DFT results

- Zr2TeS (Pmc2_1): MACE-MPA-0 (machine-learned potential) unit cell volume 177.4 Å³, number of formula units Z 2
- K4SiGeSb4 (I222): HSE unit cell volume 740.5 Å³, number of atoms in the cell 20